Computed values

compound  space group  case  method  result
rhombohedral Cr2(CN2)3  R-3c  -  r2SCAN  principal EFG component Vzz at the Cr site 0.23 ×10²¹ V/m²; asymmetry parameter of the electric field gradient at Cr 0.00; Cr NQCC (absolute value) 0.828 MHz; highest zero-field quadrupole resonance frequency of the Cr nuclei 0.414 MHz; principal EFG component Vzz at the C site -3.84 ×10²¹ V/m²; asymmetry parameter of the electric field gradient at C 0.28
cubic K2Pb2O3  I213  -  HSE06 + SOC  intrinsic σ/τ at 900 K 5.9e-05 ×10¹⁸ per Ω m s
Y4SbTe3  Pm-3m  -  r2SCAN+rVV10  spin polarization of the current (negative for minority spin) 0.00 %; rms Fermi velocity 7.58 10⁵ m/s; minimum directional plasma frequency 4.97 eV; ρλ product 15.6 10⁻¹⁶ Ω m²; (ρλ)_min (best transport axis) 15.6 10⁻¹⁶ Ω m²; highest ρλ among the transport axes 15.6 10⁻¹⁶ Ω m²
hexagonal Ti6GeSb2  P-62m  -  r2SCAN  calculated bandgap 0.00 eV
delafossite CuFeO2  R-3m  -  r2SCAN + SOC  magnetic anisotropy energy density 0.78 MJ/m³; E_MAE 0.22 meV per magnetic atom
monoclinic CoGe  C2/m  absolute temperature 300 K  r2SCAN  phonon frequency below which 50% of the heat is carried 66 1/cm; phonon frequency below which 90% of the heat is carried 196 1/cm
triclinic Mg2Hf5O12  P1  -  r2SCAN  energy above the convex hull of competing phases 36 meV per atom
triclinic MgAl7Mo8O24  P1  -  r2SCAN+U  calculated Eg (with SOC) 0.55 eV